crystal, symmetry, method, remark, result
Cs₅AuI₄, "I4/mmm, no. 139", DFT-PBEsol, -, unit cell volume 1080 Å³; number of atoms in the cell 20
AlGa₃P₄, "P4̄3m, no. 215", PET-OMAD-S+D3(BJ) (machine-learned potential), -, cell volume 157.2 Å³; number of formula units Z 1
Tl₂TiO₃, "Pnma, no. 62", DFT-r2SCAN, -, volume of the conventional unit cell 466.3 Å³; number of formula units Z 4
KTlTe₂, "I4/mcm, no. 140", DFT-HSE06, -, conventional cell volume (Z = 4) 574.4 Å³
CuIn₄SbF₂₀, "P1̄, no. 2", HSE06+D3, -, volume of the unit cell (Z = 2) 764.9 Å³
ordered Sb₂Se₀.₅Te₂.₅, "P1, no. 1", r²SCAN+D3(BJ), -, cell volume V 317.9 Å³; number of atoms in the cell 10; volume per atom 31.79 Å³
Mo₂Zn, "P3̄m1, no. 164", PET-MAD-S 1.6 (machine-learned potential), -, cell volume 45.16 Å³; number of formula units Z 1
CeCuAl, P-62m, DFT-r2SCAN, doubtful, unit cell volume (Z = 3) 182.0 Å³; volume per atom 20.22 Å³
Cs₂SrPa₂O₇, "I4/mmm, no. 139", DFT-r2SCAN, -, unit-cell volume (Z = 2) 462.7 Å³
PtSeS, "R3̄m, no. 166", r²SCAN+rVV10, -, volume of the unit cell (hexagonal axes) 376.6 Å³; number of atoms in the cell 18; volume per atom 20.92 Å³
Ba₅Ag₂Au₂, "Cmce, no. 64", DFT-r2SCAN, -, volume of the unit cell (36 atoms) 1341 Å³
β-SnF₂, "P2₁2₁2₁, no. 19", rev-vdW-DF2, -, cell volume 207.2 Å³; number of formula units Z 4